At the r2SCAN level, LiNbO3-type ZnPbO$_{3}$ [R3c, #161] (temperature: 300 K) shows a κ$_{L}$ ∥ a (within one 100 nm grain) of 3.5 W m-1 K-1, a grain-interior phonon thermal conductivity parallel to b at 100 nm grain size of 3.5 W m-1 K-1 and a lattice thermal conductivity κ$_{L}$ of an individual 100 nm crystallite along the c axis of 3.5 W m-1 K-1. At the r2SCAN level, Ca$_{2}$NiN$_{2}$ (calcium nickel nitride) [I4/mmm, #139] (temperature: 600 K) shows a κ$_{L}$ ∥ a (within one 100 nm grain) of 4.5 W m-1 K-1, a grain-interior phonon thermal conductivity parallel to b at 100 nm grain size of 4.5 W m-1 K-1 and a lattice thermal conductivity κ$_{L}$ of an individual 100 nm crystallite along the c axis of 7.0 W m-1 K-1. At the r2SCAN level, ZrSe2 [P21/m] (at 600 K) shows a κ$_{L}$ ∥ a (within one 100 nm grain) of 1.4 W m-1 K-1, a grain-interior phonon thermal conductivity parallel to b at 100 nm grain size of 2.2 W m-1 K-1 and a lattice thermal conductivity κ$_{L}$ of an individual 100 nm crystallite along the c axis of 2.5 W m-1 K-1. According to r2SCAN+U, V$_{2}$OF$_{5}$ [P1, #1] (temperature: 600 K) has a κ$_{L}$ ∥ a (within one 100 nm grain) of 2.8 W m-1 K-1, a grain-interior phonon thermal conductivity parallel to b at 100 nm grain size of 2.8 W m-1 K-1 and a lattice thermal conductivity κ$_{L}$ of an individual 100 nm crystallite along the c axis of 3.3 W m-1 K-1.